DFT results

r2SCAN meta-GGA gives orthorhombic Gd₃Os [Pnma] a distance to the convex hull of 0.0 meV/atom, an electronic DOS g(EF) of 0.68 per eV per atom, a band-structure Sommerfeld coefficient γ_band of 6.36 mJ/(mol K²), a ρ_calc of 10.06 g/cm3 and a DFT+SOC formation energy of -0.165 eV atom⁻¹.